DFT results

revTPSS run on orthorhombic disilver tungstate (Ag2WO4) (Pnn2) finished: formation energy = -1.15 eV/atom [observed: Ag2WO4 (phase not stated): formation enthalpy -221.2 kcal/mol, or -1.37 eV/atom (298 K)]
r²SCAN run on trigonal FeNi2Co9N3 (P-3m1) finished: formation energy = 0.02 eV/atom
PBEsol run on cubic HfZrCr4 (F-43m) finished: formation energy = -0.07 eV/atom
r²SCAN+rVV10 run on CsRbTiBr6 (P312) finished: formation energy = -1.61 eV/atom
r²SCAN run on Y3Ga0.5Al0.5C (Pm-3m), configurationally random alloy finished: formation energy = -0.57 eV/atom
r²SCAN run on hexagonal EuZnOSe (P63mc) finished: formation energy = -1.99 eV/atom
optB86b-vdW run on monoclinic Nb6C5 (C2/m) (remark: doubtful: it includes the strain energy of another functional's geometry) finished: formation energy = -0.71 eV/atom
r²SCAN run on orthorhombic YCo2GeN (Cmcm) finished: formation energy = -0.70 eV/atom